Calculated properties

crystal; space group; case; experimental value; functional; result
orthorhombic UWCN; Pnma, orthorhombic; no spin; -; r²SCAN; "volumetric mass density 15.22 g/cm^3; atomization energy per atom 7.22 eV per atom; N(E_F) 1.441 per eV per atom"
triclinic Al(N3)Cl2; P-1, triclinic; -; -; r2SCAN+rVV10; "volumetric mass density 2.38 g/cm^3; E_hull (compound itself excluded from the hull) 294 meV/atom; atomization energy per atom 4.20 eV per atom"
KTl2FeF6; C2/m; -; -; r2SCAN+U; "volumetric mass density 5.91 g/cm^3; E_hull (compound itself excluded from the hull) -5 meV/atom"
cubic MgTe; Fm-3m, cubic; -; "MgTe (phase not stated): cohesive energy 132 kcal/mol (four-coordinate structure); MgTe (wurtzite, P63mc): density 3.85 g/cm³"; r²SCAN; "volumetric mass density 4.79 g/cm^3; E_hull (compound itself excluded from the hull) 72 meV/atom; atomization energy per atom 2.98 eV per atom"
orthorhombic Hf2CoP; Pmmn, orthorhombic; -; -; r²SCAN; "volumetric mass density 11.70 g/cm^3; E_hull (compound itself excluded from the hull) 8 meV/atom; atomization energy per atom 6.15 eV per atom; N(E_F) 0.46 per eV per atom"
tetragonal Li10CuO4(O2)2; P-4, tetragonal; -; -; r²SCAN; "volumetric mass density 2.59 g/cm^3; E_hull (compound itself excluded from the hull) 192 meV/atom; atomization energy per atom 3.75 eV per atom"
tetragonal Rb2PtBr5; I4/mmm, tetragonal; -; -; r²SCAN; "volumetric mass density 4.41 g/cm^3; E_hull (compound itself excluded from the hull) 27 meV/atom; atomization energy per atom 2.96 eV per atom"
hexagonal CsCuCl3; P63, hexagonal; -; -; r2SCAN+rVV10; "volumetric mass density 2.52 g/cm^3; E_hull (compound itself excluded from the hull) 105 meV/atom; atomization energy per atom 3.14 eV per atom"
Cd5Te4Cl2; P42/nmc; -; -; r2SCAN+rVV10; "volumetric mass density 5.44 g/cm^3; E_hull (compound itself excluded from the hull) 22 meV/atom; atomization energy per atom 2.50 eV per atom"
orthorhombic TiSnO4; Cmmm, orthorhombic; -; -; r2SCAN+rVV10; "volumetric mass density 5.71 g/cm^3; E_hull (compound itself excluded from the hull) 22 meV/atom; atomization energy per atom 5.94 eV per atom"
tetragonal Sr4Co2Ti2O11; I4/mmm, tetragonal; -; -; r²SCAN; "volumetric mass density 5.40 g/cm^3; atomization energy per atom 5.77 eV per atom"
cubic PdTl; Pm-3m, cubic; -; -; r²SCAN; "volumetric mass density 13.54 g/cm^3; atomization energy per atom 3.24 eV per atom; N(E_F) 0.30 per eV per atom"
tetragonal ZnMn2O4; I41/amd, tetragonal; -; density 5.23 g/cm³ (hetaerolite, calculated from X-ray cell); r²SCAN; "volumetric mass density 5.28 g/cm^3; E_hull (compound itself excluded from the hull) -14 meV/atom; atomization energy per atom 4.75 eV per atom"
orthorhombic GdFe3NiB4; Pmn21, orthorhombic; -; -; r²SCAN; "volumetric mass density 7.82 g/cm^3; E_hull (compound itself excluded from the hull) 127 meV/atom; atomization energy per atom 5.56 eV per atom; N(E_F) 0.29 per eV per atom"
monoclinic LiCo3O4; C2/m, monoclinic; -; -; r2SCAN+U; "volumetric mass density 5.61 g/cm^3; E_hull (compound itself excluded from the hull) 90 meV/atom"
KNaTa2O5F2; Ima2; -; -; r²SCAN; "volumetric mass density 6.03 g/cm^3; atomization energy per atom 6.16 eV per atom"
KH3F4; R-3c; -; -; GGA-PBE; "volumetric mass density 1.83 g/cm^3; E_hull (compound itself excluded from the hull) 1 meV/atom; atomization energy per atom 3.52 eV per atom"
WOBr4; I4; -; -; r2SCAN+rVV10; "volumetric mass density 5.50 g/cm^3; E_hull (compound itself excluded from the hull) -31 meV/atom; atomization energy per atom 3.86 eV per atom"
hexagonal LuTa2B6; P6/mmm, hexagonal; -; -; GGA-PBE; "volumetric mass density 11.42 g/cm^3; E_hull (compound itself excluded from the hull) -81 meV/atom; atomization energy per atom 7.19 eV per atom; N(E_F) 0.21 per eV per atom"
tetragonal KB5C; P4mm, tetragonal; -; -; GGA-PBE; "volumetric mass density 2.47 g/cm^3; E_hull (compound itself excluded from the hull) -62 meV/atom; atomization energy per atom 5.85 eV per atom"
MnRhIr; P4mm; -; -; r²SCAN; "volumetric mass density 14.18 g/cm^3; E_hull (compound itself excluded from the hull) 21 meV/atom; atomization energy per atom 5.56 eV per atom; N(E_F) 0.81 per eV per atom"
rhombohedral LiLa2CoO6; R-3, rhombohedral; -; -; r2SCAN+U; "volumetric mass density 6.54 g/cm^3; E_hull (compound itself excluded from the hull) 47 meV/atom"
distorted perovskite SrHfS3; -; -; -; r²SCAN; "volumetric mass density 5.17 g/cm^3; E_hull (compound itself excluded from the hull) 7 meV/atom; atomization energy per atom 5.49 eV per atom"
tetragonal LaIr2Be2; I4/mmm, tetragonal; -; -; r²SCAN; "volumetric mass density 11.21 g/cm^3; atomization energy per atom 5.70 eV per atom; N(E_F) 0.34 per eV per atom"
spinel MgGa2O4; -; -; density 5.298 g/cm³ (spinel, X-ray density); r²SCAN; "volumetric mass density 5.22 g/cm^3; E_hull (compound itself excluded from the hull) 14 meV/atom; atomization energy per atom 5.05 eV per atom"
tetragonal TiOF; P4/mmm, tetragonal; -; TiOF (rutile, P42/mnm): density 4.22 g/cm³ (X-ray density, X-ray cell); r²SCAN; "volumetric mass density 4.29 g/cm^3; atomization energy per atom 6.18 eV per atom; N(E_F) 0.382 per eV per atom"
LuPdSn; P-62m; -; -; r²SCAN; "volumetric mass density 10.65 g/cm^3; E_hull (compound itself excluded from the hull) -99 meV/atom; atomization energy per atom 4.82 eV per atom; N(E_F) 0.36 per eV per atom"
trigonal ScNiAs2; P-3m1, trigonal; -; -; r²SCAN; "volumetric mass density 6.16 g/cm^3; E_hull (compound itself excluded from the hull) 156 meV/atom; atomization energy per atom 4.39 eV per atom; N(E_F) 0.62 per eV per atom"
NpAg2Au2; C2/m; -; -; r²SCAN; "volumetric mass density 13.73 g/cm^3; atomization energy per atom 3.69 eV per atom; N(E_F) 0.354 per eV per atom"
rhombohedral ScNbC2; R-3m, rhombohedral; -; -; r²SCAN; "volumetric mass density 5.71 g/cm^3; E_hull (compound itself excluded from the hull) -39 meV/atom; atomization energy per atom 7.17 eV per atom; N(E_F) 0.13 per eV per atom"
cubic Mg6Ni8Zn8Ge7; Fm-3m, cubic; -; -; r²SCAN; "volumetric mass density 6.47 g/cm^3; atomization energy per atom 3.14 eV per atom; N(E_F) 0.291 per eV per atom"
hexagonal NaLi2P; P63/mmc, hexagonal; -; -; r²SCAN; "volumetric mass density 1.57 g/cm^3; E_hull (compound itself excluded from the hull) 98 meV/atom; atomization energy per atom 2.50 eV per atom"